ZrLa$_{2}$SrO$_{6}$ in R3 / r2SCAN / highest polar longitudinal frequency: 625 cm-1
Mg$_{2}$CaAsP in P3m1 / r2SCAN / highest polar longitudinal frequency: 363 cm-1
IrSb$_{2}$ in P2$_{1}$/c / r2SCAN / highest polar longitudinal frequency: 234 cm-1
cadmium oxide in P6$_{3}$/mmc / r2SCAN / highest polar longitudinal frequency: 463 cm-1 [measured: CdO (Fm-3m): zone-centre LO phonon 65.5 meV]